compound; space group; case; method; result
PbSi5C6; P31m, no. 157; -; evGW0@r2SCAN; theoretical direct gap E_g,dir 3.194 eV
CsSnI3; Pnma, no. 62; Mössbauer hyperfine parameters of 119Sn; r2SCAN+rVV10; "isomer shift (IS) at the Sn site relative to CaSnO3 or SnO2 3.89 mm/s; Sn Mössbauer ΔE_Q -0.07 mm/s; zz component of the Sn electric-field-gradient tensor in its principal axis system 0.81 ×10²¹ V/m²; (V_xx − V_yy)/V_zz at the Sn site 0.67"